{"compound": "CuIn5S4Se4", "space_group": "P-42m, No. 111", "system": "hole-type charge carriers", "method": "r²SCAN+SOC", "remark": "The undoped crystal's own electrons and holes change the coefficient by 10 μV/K or more up to 10¹⁹ per cm³ at 600 K and up to 10²⁰ at 900 K, and the second set's often at heavier doping and lower temperature too. Those values, of which some even have their sign reversed, hang on the gap, and on giving electrons and holes the same relaxation time. r2SCAN usually makes a gap too narrow. HSE06 gives these bands a gap of 1.34 eV; The holes are so heavy that they may hop rather than move in bands, which the calculation assumes", "S (300 K, doping 1e+18 cm⁻³) [μV/K]": 760, "S (300 K, doping 1e+19 cm⁻³) [μV/K]": 562, "S (300 K, doping 1e+20 cm⁻³) [μV/K]": 366, "S (300 K, doping 1e+21 cm⁻³) [μV/K]": 182}
{"compound": "Ge3SeTe2", "space_group": "C2/m, No. 12", "system": "hole-type charge carriers", "method": "HSE06+SOC", "S (300 K, doping 1e+18 cm⁻³) [μV/K]": 234, "S (300 K, doping 1e+19 cm⁻³) [μV/K]": 105, "S (300 K, doping 1e+20 cm⁻³) [μV/K]": 85, "S (300 K, doping 1e+21 cm⁻³) [μV/K]": 33}